- Hf4AuC2Sb [P-6m2, no. 187]: r2SCAN Poisson ratio 0.33, density 13 g/cm³, hydrostatic bulk modulus 160 GPa